Computed values

TiInSr₂S₅ (space group Cmc2₁); r2SCAN; bulk modulus 49 GPa
Al₂Fe₆B (space group P6̄2m); r2SCAN; bulk modulus 153 GPa
CrGaSe₃ (space group Cmc2₁); r2SCAN+rVV10; bulk modulus 41 GPa
NiGdAs (space group P6₃/mmc); r2SCAN; bulk modulus 114 GPa